r2SCAN gives EuBiO₅N (Cm, #8) a convex hull distance ΔE_hull of 34 meV atom⁻¹, an E_coh per atom of 4.44 eV atom⁻¹, a density of states at the Fermi energy of 0.52 per eV per atom, an unrenormalised electronic heat capacity coefficient of 9.76 mJ/(mol K²), a density ρ of 6.72 g/cm^3 and a formation energy per atom including spin-orbit coupling of -1.460 eV atom⁻¹.